| crystal | space group | functional | remark | result |
|---|---|---|---|---|
| Rb₂K₄Co₂O₅ | P4₂/mnm | r2SCAN+rVV10 | - | cell volume V 511.4 Å³; number of formula units Z 2 |
| Pb₄AtI₇ | Cm | r2SCAN+rVV10 | - | cell volume V (24 atoms) 1025 Å³ |
| ZrGe2SiO8 | C2/m | SevenNet-0+D3(BJ) (machine-learned potential) | - | cell volume V (24 atoms) 237.8 Å³ |
| KTbO₂ | R3̄m | r²SCAN | - | unit-cell volume (hexagonal axes, 12 atoms) 194.5 Å³; volume per atom 16.21 Å³ |
| Mg₂VN₃ | Cc | PBEsol | - | unit cell volume (Z = 4) 270.7 Å³ |
| NiSi | Pmmn | PBE | - | volume of the conventional unit cell (Z = 2) 46.93 Å³ |
| PbSO3 | P21/m | TPSS | - | unit cell volume (Z = 2) 146.8 Å³ |
| MnCoNi₂ | F4̄3m | PBEsol | - | unit cell volume (Z = 4) 175.0 Å³ |
| Cu₂RuO₆ | P2₁/m | r²SCAN | - | volume of the unit cell 253.8 Å³; number of atoms in the cell 18; volume per atom 14.10 Å³ |
| RaNp(PO₄)₂ | C2/c | r²SCAN | - | volume of the conventional unit cell 650.9 Å³; number of formula units Z 4 |
| CoNi₄ | C2/m | r²SCAN | - | conventional cell volume (Z = 2) 105.5 Å³ |
| AgSbTe | C2/m | MS0 | - | unit cell volume 335.1 Å³; number of atoms in the cell 12 |
| Ti₆In₂N | P4/mmm | r²SCAN | - | volume of the conventional unit cell 147.3 Å³; number of formula units Z 1 |
| BaMg₂Ag₄Al | R3̄m | r²SCAN | - | cell volume V (hexagonal axes) 548.4 Å³; number of atoms in the cell 24 |
| Cd₈S₆TeSe | Pm | Stillinger-Weber (force field) | - | unit cell volume (16 atoms) 419.5 Å³ |
| Mg₂SnSiN₄ | I4̄2m | PBEsol | - | unit-cell volume 193.5 Å³; number of formula units Z 2 |
| NaCuZnSnSe₄ | I4̄ | vdW-DF-C09 | - | unit-cell volume 417.8 Å³; number of formula units Z 2 |
| Ni2B | I4/mcm | PBEsol | - | unit cell volume 101.9 Å³; number of atoms in the cell 12; volume per atom 8.489 Å³ |
| LaFeO₃ | Pm3̄m | PBEsol | - | volume of the conventional unit cell 55.28 Å³; number of formula units Z 1 |
| Pt | Fm3̄m | GFN1-xTB (tight binding) | - | cell volume V (4 atoms) 69.20 Å³ |
| ScPd₅In₂ | I4/mmm | PET-OMat-S (machine-learned potential) | - | volume of the conventional unit cell 273.1 Å³; number of formula units Z 2 |
| Ni₆Fe₁₀O₂₁ | P3̄ | r2SCAN+U | - | volume of the unit cell (37 atoms) 367.0 Å³; volume per atom 9.920 Å³ |
| As₄S₃Se₃ | Cm | PBE+D3(BJ) | - | cell volume 433.4 Å³; number of formula units Z 2; volume per atom 21.67 Å³ |
| Li₄SiCO₆ | C2 | WC | doubtful: it relaxed to a cell whose proportions differ from the given one's by over 8% | cell volume V 237.4 Å³; number of formula units Z 2 |
| BaSr₂Mg | P4mm | OFR2 | - | conventional cell volume (Z = 1) 189.2 Å³; volume per atom 47.30 Å³ |
| Pt₂NiCu₉ | P3̄m1 | SevenNet-0 (machine-learned potential) | - | unit-cell volume (Z = 1) 149.3 Å³ |
| PdPt | Imma | LDA | - | conventional cell volume (Z = 8) 231.8 Å³ |
| Hf₂NbCN₂ | Imm2 | r²SCAN | - | unit cell volume (12 atoms) 138.4 Å³ |
| Li2MnCoP2 | P-4m2 | MACE-MPA-0 (machine-learned potential) | - | conventional cell volume 80.48 Å³; number of formula units Z 1; volume per atom 13.41 Å³ |
| Hf₄Ru₃CuSb₄ | P4̄3m | r²SCAN | - | cell volume 244.2 Å³; number of formula units Z 1; volume per atom 20.35 Å³ |
| B₄SbAs₂P | P4̄2m | PET-OMat-S (machine-learned potential) | - | volume of the unit cell (8 atoms) 115.5 Å³ |
| NbRu₂Al₆ | Fmmm | PBEsol | - | unit-cell volume (36 atoms) 526.6 Å³ |